Ag7Cr [Fm-3m, no. 225]; DFT-r2SCAN; 3d-projected local density of states at the Fermi level per eV per chromium atom 0.23; 4d-projected local density of states at the Fermi level per eV per silver atom 0.035